First-principles data

With GFN1-xTB (tight binding), we obtain for AlB5N6 in P3m1 ((10-10) in-plane biaxial strain of -2.4%) a volume of 6.5 Å³/atom.
With mBJ, we obtain for HAlTeO5 in C2/c an electron effective mass of 0.67 m_e.
Calculations on AgPtF5 (silver platinum fluoride) in C2/c with r²SCAN yield an electron Frohlich coupling of 3.76, an electron polaron binding of 113 meV, a hole Frohlich coupling of 3.72, a hole polaron binding of 109 meV, a hole polaron mass of 9.8 m_e and a mean longitudinal polar phonon of 28 meV.
With r²SCAN, we obtain for potassium hafnium fluoride in C2/c an elastic constant (C11) of 97.7 GPa, an elastic constant (C12) of 27.1 GPa, an elastic constant (C13) of 31.7 GPa, an elastic constant (C22) of 70.1 GPa, an elastic constant (C23) of 33.2 GPa and an elastic constant (C33) of 94.6 GPa.
Calculations on Sn substituting for Ge in PdNiGe in P4/nmm (1 in 8) with r²SCAN yield a substitution energy of 0.60 eV.
With r²SCAN+SOC, we obtain for intermetallic Au3InBi2 in I4/mmm a volume of 24.8 Å³/atom.
With BEEF-vdW, we obtain for Cs2KMnF6 in Fm-3m a spin moment of Mn of 3.25 μB.
Calculations on Rb2MgMnF6 in Fm-3m (spins ferromagnetic) with PBEsol yield a formation energy of -2.92 eV/atom.
With HSE06, we obtain for v_Y[0] (site 2 of 3) in intermetallic Y5Rh2Sn in Fmmm (32-atom supercell) a density of states within about 0.4 eV of the Fermi level of 0.708 states/eV per atom.
Calculations on intermetallic SrCa2MgAg4 in R-3m with r²SCAN yield a bulk modulus of 31 GPa.
With HSE06, we obtain for NaSr2GaP3 (sodium strontium gallium phosphide) in C2/m a theoretical band gap of 0.94 eV.
With HSE06+BSE, we obtain for NaCaPbNbO6 in F-43m (fixed NaSrPbNbO6 cell) a refractive index at 589 nm with excitons of 2.249.
Calculations on NiV2F12 (nickel vanadium fluoride) in R-3 with r²SCAN+U+rVV10 yield a barrier to sliding of 1.47 meV/Å² and a barrier to sliding, at the harder gap if there are two of 1.47 meV/Å².
Calculations on B19 WIr in Pmma ((100) in-plane biaxial strain of +1.5%) with optB88-vdW yield a lowest optical phonon at the zone centre (negative if imaginary) of 92.30 cm⁻¹.
Calculations on the (110) surface plane of pseudobrookite iron(III) titanate with r²SCAN yield a surface energy of 0.94 J/m2.
Calculations on BaRh2As2 (barium rhodium arsenide) in C2/c with r²SCAN yield a reflectance (450 nm) of 42 %, a reflectance (550 nm) of 46 %, a reflectance (633 nm) of 48 % and a reflectance (650 nm) of 48 %.